Task: estimate the r²SCAN result for Pd4Cu5Au in P4/mmm.
Answer: hull distance 14 meV/atom, cohesive energy of the solid 4.05 eV atom⁻¹, total DOS at the Fermi energy 0.28 per eV per atom, γ$_{bare}$ 6.6 mJ/(mol K²), crystallographic density D$_x$ 11.6 g/cm³ and formation energy E$_f$ calculated with spin–orbit coupling (SOC) -0.127 eV atom⁻¹